galena (PbS), Ta on the Pb site, 1 of 16 replaced
functional: LAK
remark: doubtful: the moment doesn't fit the electron count, so bands are partly filled on this k-mesh
net spin magnetic moment per cell: 1.759 μB
maximum local spin moment: 1.125 μB

YMnGeO5 in P-1, neutral Y vacancy, 32-atom cell
functional: r2SCAN
net spin magnetic moment per cell: 1 μB
maximum local spin moment: 3.026 μB

tetragonal Ba2AlNbO6 in P4/mmm, #123, neutral O-site vacancy (next to 2 Al), supercell size: 40 atoms
functional: r2SCAN
remark: doubtful: the moment doesn't fit the electron count, so bands are partly filled on this k-mesh
net spin magnetic moment per cell: 0.889 μB
maximum local spin moment: 0.127 μB

tetragonal perovskite SrRuO3 in I4/mcm, #140, Pd on the Ru site, 1 of 8 replaced
functional: HSEsol
net spin magnetic moment per cell: 16.01 μB
maximum local spin moment: 1.464 μB

orthorhombic CsCdZn3As3 in Pmm2, #25, neutral As-site vacancy (next to 2 Cd and 2 Zn), supercell size: 32 atoms
functional: r²SCANh
remark: doubtful
net spin magnetic moment per cell: 0.500 μB
maximum local spin moment: 0.086 μB

Ga6P3As2Sb in Pm, neutral P vacancy (site 2 of 3), 24-atom cell
functional: AM05
remark: doubtful
net spin magnetic moment per cell: 0.334 μB
maximum local spin moment: 0.031 μB

Cu2CdSnTe4 in I-42m, Co substituting for Cu, 1 in 8
functional: r2SCAN
remark: doubtful: the moment doesn't fit the electron count, so bands are partly filled on this k-mesh
net spin magnetic moment per cell: 2.37 μB
maximum local spin moment: 2.154 μB

wolframite-type GaTaO4 in P2/c, #13, Gd on the Ta site, 1 of 4 replaced
functional: r2SCAN
net spin magnetic moment per cell: 5 μB
maximum local spin moment: 6.840 μB

trigonal Li2HfBr6 in P-31m, #162, neutral Li-site vacancy, supercell size: 27 atoms
functional: optB88-vdW
net spin magnetic moment per cell: 0.917 μB
maximum local spin moment: 0.121 μB

2H-BaNiO3 in P63/mmc, Rh substituting for Ni, 1 in 6
functional: LDA
net spin magnetic moment per cell: 1 μB
maximum local spin moment: 0.465 μB

MgPb2S2Se in P-3m1, neutral Pb-on-S antisite, 24-atom cell
functional: PBEsol
remark: doubtful: the moment doesn't fit the electron count, so bands are partly filled on this k-mesh
net spin magnetic moment per cell: 1.657 μB
maximum local spin moment: 0.328 μB

orthorhombic GeSe2 in Fdd2, #43, Sc on the Ge site (site 1 of 2), 1 of 12 replaced
functional: r2SCAN
remark: doubtful
net spin magnetic moment per cell: 0.333 μB
maximum local spin moment: 0.052 μB

CsRbY2Se4 in P-6m2, neutral Y vacancy, 32-atom cell
functional: PBEsol
remark: doubtful
net spin magnetic moment per cell: 1.061 μB

hexagonal Rb2NaAs in P63/mmc, #194, Sn on the As site, 1 of 8 replaced
functional: PBEsol
remark: doubtful: the moment doesn't fit the electron count, so bands are partly filled on this k-mesh
net spin magnetic moment per cell: 1.25 μB
maximum local spin moment: 0.436 μB

Cs2TlCl5 in I4mm, neutral Tl vacancy, 32-atom cell
functional: LDA
net spin magnetic moment per cell: 1 μB
maximum local spin moment: 0.349 μB

rhombohedral Mg3In2O6 in R3m, #160, Pb on the In site (5-fold site), 1 of 6 replaced
functional: r2SCAN
remark: doubtful: the moment doesn't fit the electron count, so bands are partly filled on this k-mesh
net spin magnetic moment per cell: 0.875 μB
maximum local spin moment: 0.170 μB